Simulation summary

DFT (PBEsol) predicts that NNbPd2Zr3 (Fd-3m) has a mass density of 8.62 g cm⁻³, an energy relative to competing phases of 39 meV per atom and a Fermi-level density of states of 1.11 per eV per atom.

r²SCAN + SOC gives p-type transport in alpha-BaF6Zr (remark: The holes are so heavy that they may hop rather than move in bands, which the calculation assumes) a thermopower S with 1e+18 carriers/cm³ at 900 K of 870 uV/K, a thermopower S with 1e+19 carriers/cm³ at 900 K of 672 uV/K, a thermopower S with 1e+20 carriers/cm³ at 900 K of 473 uV/K and a thermopower S with 1e+21 carriers/cm³ at 900 K of 275 uV/K.

Measurements on Pb on Al2O3 (α) find a work of adhesion of 0.19 J/m² ((0001) face, liquid metal, in Ar + H2, sessile drop contact angle). r²SCAN+rVV10 predicts that Pb(111) on Al2O3(11−20) (corundum structure) (remark: this method failed a lab check: a work of adhesion's change between two substrates) has an ideal work of separation (W_sep) of 0.46 J/m2, a W_ad (capped at 2γ_metal) of 0.46 J/m2 and a wetting angle of 90 °.

HSE06 hybrid DFT gives La on Zr's site next to Ta on Zr's site in monoclinic ZrO2 (P21/c) (remark: the host may rearrange around La_Zr–Ta_Zr(+2)) a spin magnetic moment in the +2 charge state of 2 μ_B.

r2SCAN meta-GGA predicts that K6O6Pa (R-3) has a 3p-projected electron count per K site in the occupied bands of 6.0, a K 3p-band center vs. VBM (occupied states) of -12.70 eV, a 6d-projected electron count per Pa site in the occupied bands of 1.7, a Pa 6d-band center vs. VBM (occupied states) of -2.12 eV, a 5f-projected electron count per Pa site in the occupied bands of 1.6 and a Pa 5f-band center vs. VBM (occupied states) of -1.13 eV.

MACE-MPA-0 (machine-learned potential) gives ordered ZnS0.2Se0.8 (I4/mmm) a min. optical phonon freq. at Γ (imag. as negative) of -75.84 cm^-1.

r2SCAN meta-GGA gives Mo2V2W (R-3m) a density of states at the Fermi level with spin-orbit coupling of 0.53 per eV per atom.

r2SCAN meta-GGA predicts that CuGaLaRhSn (P4/nmm) has a 3d-projected electron count per Cu site in the occupied bands of 9.7, a mean energy of the filled copper 3d states measured from the Fermi level of -3.05 eV, a 4s-projected electron count per Ga site in the occupied bands of 1.2, a mean energy of the filled gallium 4s states measured from the Fermi level of -6.75 eV, a 4p-projected electron count per Ga site in the occupied bands of 1.9 and a mean energy of the filled gallium 4p states measured from the Fermi level of -3.02 eV.

r2SCAN meta-GGA predicts that Ba2MnS6Ta (Fm-3m) has a magnitude of the spin contribution to the manganese magnetic moment in the presence of SOC of 3.83 μ_B.

r2SCAN meta-GGA gives BiF6Tl (R-3m) a mass density of 6.319 g cm⁻³, an average nearest-neighbor distance ⟨d_NN⟩ of 2.122 Å, a unit-cell edge length a of 7.839 Å, a cell length c of 7.811 Å and an average nearest-neighbor distance at the 6-coordinate Bi site of 2.008 Å.

DFT (PBEsol) gives LuP2Ti2Zr (I4mm) (biaxially strained by +1.5% in the (001) plane, cell otherwise fixed) a min. optical phonon freq. at Γ (imag. as negative) of 122.6 cm^-1.

r2SCAN meta-GGA gives P3Se4SiY8 (R-3m) a mean energy of the filled selenium 4p states measured from the Fermi level of -4.65 eV.